DFT results

r2SCAN meta-GGA run on LaBa2C10O3 (space group Pmmn) finished: unit cell volume = 456.3 Å³, number of formula units Z = 2
GGA-PBEsol run on Ni2GeSi (space group Pmm2) finished: unit cell volume (4 atoms) = 48.28 Å³
r2SCAN meta-GGA run on SnLa2O (space group P3_121) finished: unit cell volume (Z = 3) = 362.6 Å³
HSE06 hybrid DFT run on Au2Na2Se3S (space group Amm2) finished: unit cell volume = 388.7 Å³, number of atoms in the cell = 16
CHGNet 0.3.0 (machine-learned potential) run on elpasolite YLiCs2Cl6 (space group Fm-3m) finished: unit cell volume = 1195 Å³, number of atoms in the cell = 40
r²SCAN+rVV10 run on C6H5FeO5S (space group C2/c) finished: unit cell volume (Z = 8) = 1695 Å³
HSE06 hybrid DFT run on MoTa (space group Fd-3m) finished: unit cell volume = 264.1 Å³, number of formula units Z = 8
HSE06 hybrid DFT run on AlIn3P3As (space group P3m1) finished: unit cell volume = 199.5 Å³, number of atoms in the cell = 8
SevenNet-0 (machine-learned potential) run on MnTe (space group P6_3/mmc) (remark: doubtful: it relaxed to a cell whose proportions differ from the given one's by over 8%) finished: unit cell volume (4 atoms) = 91.56 Å³
MACE-MPA-0 (machine-learned potential) run on Zn2SSe (space group R-3m) finished: unit cell volume (hexagonal axes) = 215.0 Å³, number of atoms in the cell = 12, volume per atom = 17.92 Å³
r²SCANh run on Al31C16SbSe8S8 (space group P1) finished: unit cell volume = 1020 Å³, number of formula units Z = 1
r²SCAN+rVV10 run on Ag3NbSe4 (space group P-43m) finished: unit cell volume = 230.0 Å³, number of atoms in the cell = 8
GGA-PBEsol run on GaAuTa6 (space group Pm-3) finished: unit cell volume (Z = 1) = 137.0 Å³
PET-OMat-S (machine-learned potential) run on NbZr2TiN4 (space group P4/mmm) finished: unit cell volume (8 atoms) = 90.39 Å³
r2SCAN meta-GGA run on AgAc2RaO5 (space group P4/mbm) finished: unit cell volume (Z = 2) = 317.9 Å³
PET-OMat-S (machine-learned potential) run on HfZrTi2O8 (space group P1) finished: unit cell volume (12 atoms) = 133.5 Å³, volume per atom = 11.12 Å³
r2SCAN meta-GGA run on Zn4CdMgTe6 (space group P3m1) finished: unit cell volume (Z = 1) = 363.5 Å³
PET-MAD-S 1.6 (machine-learned potential) run on V4TiZr3Ge4 (space group I4mm) finished: unit cell volume = 396.8 Å³, number of atoms in the cell = 24
r²SCAN+D3(BJ)-ATM run on KTiF5 (space group Immm) finished: unit cell volume (14 atoms) = 249.5 Å³
GGA-PBE run on Cr4FeMnS8 (space group F-43m) (remark: not the ground state) finished: unit cell volume (56 atoms) = 1025 Å³, volume per atom = 18.30 Å³
HSE06+D3 run on YbCl2 (space group P-3m1) finished: unit cell volume (3 atoms) = 82.27 Å³
DFT-LDA run on V6AsN2 (space group P312) finished: unit cell volume (9 atoms) = 105.8 Å³
r²SCAN+rVV10 run on BeLiP (space group F-43m) finished: unit cell volume (12 atoms) = 154.4 Å³
PET-OMat-S (machine-learned potential) run on NaInTe2 (space group I-42d) finished: unit cell volume = 637.3 Å³, number of formula units Z = 4, volume per atom = 39.83 Å³
r²SCAN+U+rVV10 run on Co5Te4O12Br2 (space group C2/c) finished: unit cell volume = 1425 Å³, number of atoms in the cell = 92, volume per atom = 15.49 Å³
MACE-MPA-0 (machine-learned potential) run on wurtzite GeC (space group P6_3mc) finished: unit cell volume = 49.68 Å³, number of atoms in the cell = 4, volume per atom = 12.42 Å³
rVV10 run on RhClBr2 (space group C2/m) finished: unit cell volume (Z = 4) = 405.4 Å³, volume per atom = 25.34 Å³
SevenNet-0 (machine-learned potential) run on Si5GeN8 (space group Pm) finished: unit cell volume = 153.1 Å³, number of atoms in the cell = 14
DFT-LDA run on CdPbSe2 (space group P-6m2) finished: unit cell volume (8 atoms) = 254.8 Å³, volume per atom = 31.85 Å³
PET-OMAD-S+D3(BJ) (machine-learned potential) run on CO2 phase III finished: unit cell volume (12 atoms) = 178.5 Å³
DFT-LDA run on CdCuAgGeS4 (space group I-4) finished: unit cell volume (16 atoms) = 321.7 Å³, volume per atom = 20.11 Å³
OFR2 run on GaPt2LaGe (space group I4mm) finished: unit cell volume = 192.0 Å³, number of formula units Z = 2